Calculated properties

Hf3Pt3Sb4 (space group I-43d) / DFT-HSE06 / computed band gap: 1.16 eV
tetragonal iron disilicide, [001] axis strained uniaxially by +2% / DFT-PBEsol / computed band gap: 0.00 eV; vs lab value: unstrained FeSi2 (β, Cmce): band gap = 0.85 eV (direct)
RuRhF₆ (space group R3̄) / DFT-HSE06 / computed band gap: 2.53 eV
barium hafnium sulfide (BaHfS₃) (space group Pnma) / GW (G0W0 from r²SCAN) / computed band gap: 2.44 eV
ZnHg₂Mg₂S₅ (space group R3m), at the lattice parameters of Cd₂Hg₂ZnS₅ / DFT (LDA) / computed band gap: 0.33 eV
Sc₂S₂Te (space group Immm), biaxially strained by +1.5% in the (100) plane / evGW0@PBEsol / computed band gap: 2.10 eV
LiSeSbS (space group Pm) / DFT-r2SCAN (remark: doubtful: so small a gap may close between the k-points) / computed band gap: 0.09 eV
CsAgZnCl5 (space group C2/c) / r²SCAN+rVV10 / computed band gap: 0.36 eV
Au2CuSbS4 (space group I-42m) / DFT-HSE06 / computed band gap: 0.00 eV
NaCaSn3GeAs4 (space group R3m) / r²SCAN+rVV10 / computed band gap: 0.00 eV
Ra3CaSn2O6 (space group P-3m1) / DFT-HSE06 / computed band gap: 2.51 eV
Re₄S₅Se₂Te (space group P3m1) / rev-vdW-DF2 / computed band gap: 0.00 eV